{"compound": "film of Ru(0001) on ZrC(001)", "method": "r2SCAN+rVV10", "work of interfacial separation per unit area [J/m²]": 3.42, "adhesion work (no more than twice the surface energy of the metal) [J/m²]": 3.42, "θ_c [deg]": 86.9, "interfacial distance [Å]": 1.56}
{"compound": "P6/mmm TaB2(0001) on Fm-3m ZrO2(111)", "method": "r2SCAN+rVV10", "remark": "this method failed a lab check: work of separation", "interface separation energy [J/m²]": 1.70}